Simulation summary

| Compound | Space group | Theory | Bulk modulus [GPa] |
|---|---|---|---|
| Y3Mg3CuZn2 | P-62m, hexagonal | r²SCAN | 61 |
| Nd2Tl | P6_3/mmc, hexagonal | r²SCAN | 50 |